{"compound": "tetragonal CaAu2O4", "space_group": "I41/a, no. 88", "method": "r2SCAN+SOC", "intrinsic carrier concentration ni at T = 900 K [cm^-3]": 5.2e+15}
{"compound": "orthorhombic Cs2Ni3Se4", "space_group": "Fmmm, no. 69", "method": "r2SCAN+SOC", "remark": "The undoped crystal's own electrons and holes change the coefficient by 10 μV/K or more up to 10¹⁸ per cm³ at 600 K and up to 10¹⁹ at 900 K, and the second set's often at heavier doping and lower temperature too. Those values, of which some even have their sign reversed, hang on the gap, and on giving electrons and holes the same relaxation time. r2SCAN usually makes a gap too narrow. HSE06 gives these bands a gap of 1.93 eV", "intrinsic carrier concentration ni at T = 600 K [cm^-3]": 1.6e+17, "intrinsic carrier concentration ni at T = 900 K [cm^-3]": 4.8e+18}